Calculated properties

formula, symmetry, theory, unit cell volume (Z = 2) [Å³], volume per atom [Å³]
Li2MgSiS4, I-4, DFT (PBEsol), 323.2, 20.20